## La₂CeSi₂ in P4/mbm, tetragonal
r2SCAN results
occupation n_4f per Ce atom: 1.1
centre of gravity of the occupied Ce 4f states with respect to the Fermi energy: -0.37 eV
occupation n_3p per Si atom: 2.9
centre of gravity of the occupied Si 3p states with respect to the Fermi energy: -1.97 eV

## IrPt7 in Fm-3m
r2SCAN results
occupation n_5d per Ir atom: 7.9
centre of gravity of the occupied Ir 5d states with respect to the Fermi energy: -3.06 eV
occupation n_5d per Pt atom: 8.9
centre of gravity of the occupied Pt 5d states with respect to the Fermi energy: -3.58 eV

## MgAg3Ga3 in R-3
r2SCAN results
occupation n_4d per Ag atom: 9.8
centre of gravity of the occupied Ag 4d states with respect to the Fermi energy: -5.61 eV
occupation n_4s per Ga atom: 1.3
centre of gravity of the occupied Ga 4s states with respect to the Fermi energy: -6.50 eV
occupation n_4p per Ga atom: 2.5
centre of gravity of the occupied Ga 4p states with respect to the Fermi energy: -3.21 eV

## Nb14WMn in P4/mmm
r2SCAN results
occupation n_4d per Nb atom: 4.3
centre of gravity of the occupied Nb 4d states with respect to the Fermi energy: -1.76 eV
occupation n_5d per W atom: 4.9
centre of gravity of the occupied W 5d states with respect to the Fermi energy: -2.00 eV
occupation n_3d per Mn atom: 5.5
centre of gravity of the occupied Mn 3d states with respect to the Fermi energy: -2.80 eV

## Sr₃Pd₄Sb₄ in Pmmm, orthorhombic
r2SCAN+rVV10 results
occupation n_4d per Pd atom: 9.5
centre of gravity of the occupied Pd 4d states with respect to the Fermi energy: -2.91 eV
occupation n_5s per Sb atom: 1.6
centre of gravity of the occupied Sb 5s states with respect to the Fermi energy: -9.69 eV
occupation n_5p per Sb atom: 3.9
centre of gravity of the occupied Sb 5p states with respect to the Fermi energy: -2.93 eV

## Cs3Pm3NpS8 in R-3m
r2SCAN+rVV10 results
occupation n_5p per Cs atom: 6.0
normalized first moment of the occupied Cs 5p projected density of states about the VBM: -8.26 eV
occupation n_5d per Pm atom: 1.8
occupation n_6d per Np atom: 2.3
occupation n_5f per Np atom: 3.9
normalized first moment of the occupied Np 5f projected density of states about the VBM: -0.78 eV

## magnesium phosphide (Mg₃P₂) in P4₂/nmc, tetragonal
r2SCAN results
occupation n_3p per P atom: 5.1
normalized first moment of the occupied P 3p projected density of states about the VBM: -1.68 eV

## K₂AgSbBr₆ in P2₁/c, monoclinic
r2SCAN+rVV10 results
occupation n_5p per Sb atom: 2.1
occupation n_4p per Br atom: 5.5
normalized first moment of the occupied Br 4p projected density of states about the VBM: -2.60 eV

## YIr₂GaSi in P4/nmm, tetragonal
r2SCAN results
occupation n_4d per Y atom: 2.0
centre of gravity of the occupied Y 4d states with respect to the Fermi energy: -3.13 eV
occupation n_5d per Ir atom: 8.1
centre of gravity of the occupied Ir 5d states with respect to the Fermi energy: -3.30 eV
occupation n_4s per Ga atom: 1.1
centre of gravity of the occupied Ga 4s states with respect to the Fermi energy: -7.27 eV

## C₆H₁₆F₂N₂O₆SU in P-1, triclinic
r2SCAN+rVV10 results
occupation n_5f per U atom: 2.6
normalized first moment of the occupied U 5f projected density of states about the VBM: -1.62 eV
occupation n_2p per C atom: 3.0
normalized first moment of the occupied C 2p projected density of states about the VBM: -3.84 eV
occupation n_2p per O atom: 4.7
normalized first moment of the occupied O 2p projected density of states about the VBM: -2.31 eV

## silver zinc phosphate (AgZnPO₄) in P2₁, monoclinic
r2SCAN results
occupation n_2p per O atom: 5.1
normalized first moment of the occupied O 2p projected density of states about the VBM: -3.69 eV

## Hf₂Ti₄In₂C in Immm, orthorhombic
r2SCAN results
occupation n_5d per Hf atom: 3.1
centre of gravity of the occupied Hf 5d states with respect to the Fermi energy: -1.94 eV
occupation n_3d per Ti atom: 2.8
centre of gravity of the occupied Ti 3d states with respect to the Fermi energy: -1.55 eV
occupation n_5s per In atom: 1.1
centre of gravity of the occupied In 5s states with respect to the Fermi energy: -6.37 eV

## SrIn3Sn in Cmcm
r2SCAN results
occupation n_5p per Sn atom: 3.0
centre of gravity of the occupied Sn 5p states with respect to the Fermi energy: -3.08 eV

## CoPtCuGa in F-43m, cubic
r2SCAN results
occupation n_3d per Co atom: 7.8
centre of gravity of the occupied Co 3d states with respect to the Fermi energy: -2.30 eV
occupation n_5d per Pt atom: 9.1
centre of gravity of the occupied Pt 5d states with respect to the Fermi energy: -3.98 eV
occupation n_3d per Cu atom: 9.7
centre of gravity of the occupied Cu 3d states with respect to the Fermi energy: -2.95 eV

## In₅Se₆ in C2/m, monoclinic
r2SCAN+rVV10 results
occupation n_5s per In atom: 1.2
centre of gravity of the occupied In 5s states with respect to the Fermi energy: -5.42 eV
occupation n_5p per In atom: 1.5
occupation n_4p per Se atom: 4.5
centre of gravity of the occupied Se 4p states with respect to the Fermi energy: -3.66 eV

## TiVCP in P-6m2, hexagonal
r2SCAN results
occupation n_3d per Ti atom: 2.9
centre of gravity of the occupied Ti 3d states with respect to the Fermi energy: -2.92 eV
occupation n_3d per V atom: 3.9
centre of gravity of the occupied V 3d states with respect to the Fermi energy: -2.79 eV
occupation n_2p per C atom: 3.3
centre of gravity of the occupied C 2p states with respect to the Fermi energy: -3.85 eV

## LaNi2P2 in I4/mmm
r2SCAN results
occupation n_5d per La atom: 2.3
occupation n_4f per La atom: 0.2
centre of gravity of the occupied La 4f states with respect to the Fermi energy: -2.04 eV
occupation n_3d per Ni atom: 8.9
centre of gravity of the occupied Ni 3d states with respect to the Fermi energy: -2.37 eV
occupation n_3p per P atom: 3.7

## Ti₅Fe₄Al in P4/mmm, tetragonal
r2SCAN results
occupation n_3d per Ti atom: 2.9
centre of gravity of the occupied Ti 3d states with respect to the Fermi energy: -1.96 eV
occupation n_3d per Fe atom: 6.9
centre of gravity of the occupied Fe 3d states with respect to the Fermi energy: -2.03 eV
occupation n_3p per Al atom: 2.6
centre of gravity of the occupied Al 3p states with respect to the Fermi energy: -2.99 eV

## YAu11Ga in C2/m
r2SCAN results
occupation n_4d per Y atom: 1.9
centre of gravity of the occupied Y 4d states with respect to the Fermi energy: -3.24 eV
occupation n_5d per Au atom: 9.7
centre of gravity of the occupied Au 5d states with respect to the Fermi energy: -4.57 eV
occupation n_4s per Ga atom: 1.3
centre of gravity of the occupied Ga 4s states with respect to the Fermi energy: -7.44 eV

## Ti₈C₂N in C2/m, monoclinic
r2SCAN results
occupation n_3d per Ti atom: 2.8
centre of gravity of the occupied Ti 3d states with respect to the Fermi energy: -1.42 eV
occupation n_2p per C atom: 3.4
centre of gravity of the occupied C 2p states with respect to the Fermi energy: -3.12 eV
occupation n_2p per N atom: 4.2
centre of gravity of the occupied N 2p states with respect to the Fermi energy: -5.05 eV

## C6H16Cl2GeN8 in C2/c
r2SCAN+rVV10 results
occupation n_4s per Ge atom: 1.0
normalized first moment of the occupied Ge 4s projected density of states about the VBM: -8.96 eV
occupation n_4p per Ge atom: 1.4
normalized first moment of the occupied Ge 4p projected density of states about the VBM: -4.99 eV
occupation n_2p per C atom: 3.1
normalized first moment of the occupied C 2p projected density of states about the VBM: -4.81 eV

## V4Rh4Pt5 in I4/m
r2SCAN results
occupation n_3d per V atom: 3.8
centre of gravity of the occupied V 3d states with respect to the Fermi energy: -2.31 eV
occupation n_4d per Rh atom: 8.2
centre of gravity of the occupied Rh 4d states with respect to the Fermi energy: -2.91 eV
occupation n_5d per Pt atom: 8.9
centre of gravity of the occupied Pt 5d states with respect to the Fermi energy: -4.22 eV

## Pb₆Sb₂AsI₃ in C2/m, monoclinic
r2SCAN+rVV10 results
occupation n_6s per Pb atom: 1.9
centre of gravity of the occupied Pb 6s states with respect to the Fermi energy: -8.56 eV
occupation n_6p per Pb atom: 1.8
occupation n_5s per Sb atom: 1.6
centre of gravity of the occupied Sb 5s states with respect to the Fermi energy: -9.42 eV
occupation n_5p per Sb atom: 3.6

## C₁₄H₁₅Br₂NO in P-1, triclinic
r2SCAN+rVV10 results
occupation n_2p per N atom: 3.4
normalized first moment of the occupied N 2p projected density of states about the VBM: -4.82 eV
occupation n_4p per Br atom: 5.0
normalized first moment of the occupied Br 4p projected density of states about the VBM: -2.51 eV

## CaZnIn₂ in Cmcm, orthorhombic
r2SCAN results
occupation n_3d per Zn atom: 10
centre of gravity of the occupied Zn 3d states with respect to the Fermi energy: -7.78 eV
occupation n_5s per In atom: 1.4
centre of gravity of the occupied In 5s states with respect to the Fermi energy: -5.67 eV
occupation n_5p per In atom: 2.7
centre of gravity of the occupied In 5p states with respect to the Fermi energy: -2.87 eV

## TiNiIn₅ in P4/mmm, tetragonal
r2SCAN results
occupation n_3d per Ti atom: 3.0
centre of gravity of the occupied Ti 3d states with respect to the Fermi energy: -1.55 eV
occupation n_3d per Ni atom: 8.9
centre of gravity of the occupied Ni 3d states with respect to the Fermi energy: -2.21 eV
occupation n_5s per In atom: 1.1
centre of gravity of the occupied In 5s states with respect to the Fermi energy: -6.29 eV

## La3YPt8 in R3m
r2SCAN results
occupation n_5d per La atom: 2.2
centre of gravity of the occupied La 5d states with respect to the Fermi energy: -3.32 eV
occupation n_4f per La atom: 0.2
centre of gravity of the occupied La 4f states with respect to the Fermi energy: -2.52 eV
occupation n_4d per Y atom: 1.9
centre of gravity of the occupied Y 4d states with respect to the Fermi energy: -3.16 eV

## La₂AgAu in Pmn2₁, orthorhombic
r2SCAN results
occupation n_5d per La atom: 2.2
centre of gravity of the occupied La 5d states with respect to the Fermi energy: -1.88 eV
occupation n_4f per La atom: 0.1
centre of gravity of the occupied La 4f states with respect to the Fermi energy: -2.00 eV
occupation n_4d per Ag atom: 9.7
centre of gravity of the occupied Ag 4d states with respect to the Fermi energy: -5.38 eV

## Zr₃Ni₄Bi₂Sb₂ in I-42m, tetragonal
r2SCAN results
occupation n_4d per Zr atom: 3.2
normalized first moment of the occupied Zr 4d projected density of states about the VBM: -2.19 eV
occupation n_3d per Ni atom: 8.9
normalized first moment of the occupied Ni 3d projected density of states about the VBM: -1.83 eV
occupation n_6s per Bi atom: 1.6
normalized first moment of the occupied Bi 6s projected density of states about the VBM: -11.35 eV

## NbW4 in C2/m
r2SCAN results
occupation n_4d per Nb atom: 4.3
centre of gravity of the occupied Nb 4d states with respect to the Fermi energy: -2.46 eV
occupation n_5d per W atom: 4.9
centre of gravity of the occupied W 5d states with respect to the Fermi energy: -2.81 eV

## La₂Se₂S in Cmc2₁, orthorhombic
r2SCAN+rVV10 results
occupation n_5d per La atom: 1.8
occupation n_4f per La atom: 0.2
normalized first moment of the occupied La 4f projected density of states about the VBM: -1.53 eV
occupation n_4p per Se atom: 4.7
normalized first moment of the occupied Se 4p projected density of states about the VBM: -2.03 eV
occupation n_3p per S atom: 4.7

## VFe5Ni6 in C2/m
r2SCAN results
occupation n_3d per V atom: 3.9
centre of gravity of the occupied V 3d states with respect to the Fermi energy: -2.55 eV
occupation n_3d per Fe atom: 6.7
centre of gravity of the occupied Fe 3d states with respect to the Fermi energy: -3.07 eV
occupation n_3d per Ni atom: 8.8
centre of gravity of the occupied Ni 3d states with respect to the Fermi energy: -2.39 eV